First-principles data

RPBE run on trigonal ordered Mg0.5Cd0.5S (P3m1), +1.5% strain applied along the [0001] axis finished: average volume per atom = 25.8 A^3/atom
DFT (r2SCAN) run on monoclinic RbNaN2O6 (C2) finished: average volume per atom = 15.2 A^3/atom
r2SCAN+rVV10 run on tetragonal TlPO3 (P-421c) finished: average volume per atom = 15.5 A^3/atom
GFN1-xTB (tight binding) run on tetragonal ordered Ga0.5Al0.5P (P-4m2), +1% biaxial strain parallel to (001) finished: average volume per atom = 22.1 A^3/atom